Computed values

rock-salt LaS by PET-OMAD-S (machine-learned potential) -> unit cell volume 197.6 Å³, number of atoms in the cell 8
KHCO3 [P1] by PBE0 -> unit cell volume 83.76 Å³, number of formula units Z 1
tantalum tungsten arsenide Ta3WAs4 [P-1] by PBEsol -> unit cell volume 272.6 Å³, number of formula units Z 2, volume per atom 17.04 Å³
InGa2Al2As5 [R3m] by r2SCAN -> unit cell volume (hexagonal axes) 717.0 Å³, number of formula units Z 3